DFT results

sodium-doped ZnSe with a dopant concentration of 10^20.7 cm⁻³, annealed at 500 °C after growth at 1000 °C, an anion share of 1 and a hydrogen partial pressure of 10^−1 bar was studied in VASP (PBEsol with hybrid band edges), where its acceptor ionization energy equals 0.0820 eV and its solute supersaturation Δμ equals 0.427 eV.
SnSe with Na impurities at 10^19.95 cm⁻³, grown at 500 °C under conditions corresponding to 0.98 on a scale from anion-poor (0) to anion-rich (1) was studied in HSE (33% exact exchange), where its acceptor ionization energy equals 0.00300 eV.
GaSb with Zn impurities at 10^18.5 cm⁻³, grown at 700 °C under conditions corresponding to 0.85 on a scale from anion-poor (0) to anion-rich (1) was studied in HSE (33% exact exchange) with PBEsol spin-orbit shift, where its acceptor ionization energy equals 0.0106 eV.
Within HSE06 with charged-cell correction, 4H-SiC, doped with 10^19.2 cm⁻³ Al, grown at 2000 °C with anion share 1 is found to have an acceptor ionization energy of 0.213 eV.
synthetic diamond (C) grown at 1700 °C and containing beryllium impurities at 10^19.1 per cm³ was studied in our DFT code (r2SCAN), where its acceptor ionization energy equals 0.826 eV and its solute supersaturation Δμ equals 3.34 eV.
900 °C-annealed GaN with an AlN content of 48% and magnesium doping of 10^15 cm⁻³ (growth conditions: 1400 °C, anion share 1, 10^0 bar hydrogen) was studied in VASP (PBEsol with hybrid band edges) (remark: hydrogen from H2 or its compound with the anion, whichever gives it the lower chemical potential), where its acceptor ionization energy equals 0.860 eV.
4H-SiC co-doped with Mg (10^19.5 cm⁻³) and N (10^19.5 cm⁻³) and grown at 2175 °C with an anion share of 1 was studied in VASP (PBEsol), where its acceptor ionization energy equals 0.374 eV, its decimal logarithm of the solubility in atoms per cubic centimetre equals 18.33 and its solute supersaturation Δμ equals 0.882 eV.
GaAs with Be impurities at 10^19.6 cm⁻³, grown at 900 °C under conditions corresponding to 0.53 on a scale from anion-poor (0) to anion-rich (1) was studied in HSE (33% exact exchange) with PBEsol spin-orbit shift, where its acceptor ionization energy equals 0.0205 eV.